DFT results

With r2SCAN, with independent particles, we obtain for nickel manganese iridium oxide (Ni2MnIrO8) (#65) a film k at 248 nm of 1.48 and a n_film(248 nm) of 1.94.